Calculated properties

## BaZnIn6 in P4/mmm, tetragonal
HISS+SOC results
conventional cell volume: 219.3 Å³
number of atoms in the cell: 8

## V2CrW in Imm2, orthorhombic
r²SCAN results
unit cell volume: 107.4 Å³
number of atoms in the cell: 8

## CeCo2SnGe in I4mm, tetragonal
GGA-PBE results
volume of the unit cell (Z = 2): 183.4 Å³

## Zr8Sn2Sb in C2/m, monoclinic
r²SCAN results
volume of the unit cell (Z = 2): 496.1 Å³
volume per atom: 22.55 Å³

## zinc-blende CdSe in F-43m
r²SCAN results
conventional cell volume: 231.3 Å³
number of formula units Z: 4
volume per atom: 28.91 Å³

## InAlP2 in P3m1, trigonal
GGA-PBEsol results
conventional cell volume: 91.20 Å³
number of formula units Z: 1
volume per atom: 22.80 Å³

## ScSnO2 in R-3m, rhombohedral
r2SCAN+rVV10 results
conventional cell volume (hexagonal axes, Z = 3): 176.9 Å³

## CoCuInBi in Pmn21, orthorhombic
vdW-DF3-opt2 results
cell volume V (Z = 2): 141.9 Å³